Computed values

## ZrCo2Al (space group Fm-3m)
DFT (PBEsol) results
cell volume V (Z = 4): 215.5 Å³

## BaSrAg2Ga2 (space group P-3m1, trigonal)
HSE06 hybrid DFT results
cell volume V (6 atoms): 169.6 Å³
volume per atom: 28.27 Å³

## Co2OCl2 (space group I-4m2, tetragonal)
r2SCAN+rVV10 results
cell volume V: 176.5 Å³
number of atoms in the cell: 10

## NaGe3P3 (space group Pmc21, orthorhombic)
r2SCAN+rVV10 results
cell volume V: 311.6 Å³
number of atoms in the cell: 14
volume per atom: 22.26 Å³

## Ag2Si (space group R-3m)
r2SCAN+rVV10 results
cell volume V (hexagonal axes, 18 atoms): 307.5 Å³
volume per atom: 17.09 Å³

## YCu (space group Pm-3m)
r2SCAN meta-GGA results
cell volume V: 41.60 Å³
number of formula units Z: 1

## ordered Sc0.5In0.5N (space group P4/mmm, tetragonal)
PET-MAD-S 1.6 (machine-learned potential) results
cell volume V: 47.93 Å³
number of atoms in the cell: 4

## Ca2CdGeO5 (space group Pmm2, orthorhombic)
DFT (PBE) results
cell volume V (Z = 1): 183.2 Å³

## vacancy-ordered double perovskite Rb2TeBr6 (space group Fm-3m, cubic)
rev-vdW-DF2 results
cell volume V: 1239 Å³
number of atoms in the cell: 36

## KNa2AgO2 (space group I4mm, tetragonal)
DFT (PBEsol) results
cell volume V (12 atoms): 218.1 Å³
volume per atom: 18.17 Å³

## ScW2Mo8 (space group C2/m, monoclinic)
r2SCAN meta-GGA results
cell volume V: 352.2 Å³
number of atoms in the cell: 22

## full-Heusler YPd2Sb
HSE06 hybrid DFT results
cell volume V (Z = 4): 308.9 Å³
volume per atom: 19.31 Å³